Simulation summary

Crystal; Space group; Method; Result
Fe2Co3Ni3; Pmmm; DFT (PBE); volume of the conventional unit cell (8 atoms) 88.80 Å³
hexagonal Cd₂Ti; P6/mmm; rSCAN; "volume of the conventional unit cell 59.22 Å³; number of formula units Z 1"
tetragonal IrAl₂Nb; P4/mmm; r2SCAN meta-GGA; "unit-cell volume 60.86 Å³; number of formula units Z 1; volume per atom 15.21 Å³"
tetragonal PbCsH; P4/nmm; r2SCAN meta-GGA; "volume of the conventional unit cell (Z = 2) 253.7 Å³; volume per atom 42.29 Å³"
monoclinic Sn₄Ge₁₀SiC; Pm; GFN1-xTB (tight binding); cell volume (Z = 1) 372.8 Å³
hexagonal LaLiF₄; P6̄m2; SevenNet-0 (machine-learned potential); cell volume (6 atoms) 75.99 Å³
trigonal ZrLiRbF₆; P312; r²SCAN+D3(BJ)-ATM; conventional cell volume (Z = 1) 152.4 Å³
Au3PS3; R3c; PET-OMat-S (machine-learned potential); "unit cell volume (hexagonal axes) 936.6 Å³; number of formula units Z 6"